1. BaCuPS4 in I-4: r2SCAN+rVV10 ΔE_hull 128 meV/atom, cohesive energy per atom 4.13 eV/atom, density 3.33 g cm⁻³
2. Al2OsRu2Ti(113) surface in P4/mmm, tetragonal: RPBE adsorption energy of atomic nitrogen at the GGA-RPBE level -1.21 eV